r2SCAN predicts that tetragonal Al6CrHf (space group P4/mmm) has a bare conduction-electron plasma energy E_p of 4.75 eV, a minimum unscreened ħω_p over polarizations of 4.64 eV, a lowest plasmon energy of 16.70 eV, a solar absorptance of an opaque sample of 39 %, a daylight transmittance of a 10 nm film of 17 % and a bandwidth of hyperbolic dispersion of 0.00 eV.

r2SCAN predicts that monoclinic Al2Rh4La3 (space group C2/m) has a bare conduction-electron plasma energy E_p of 3.29 eV, a minimum unscreened ħω_p over polarizations of 2.66 eV, a lowest plasmon energy of 12.23 eV, a solar absorptance of an opaque sample of 42 %, a daylight transmittance of a 10 nm film of 24 % and a bandwidth of hyperbolic dispersion of 0.00 eV.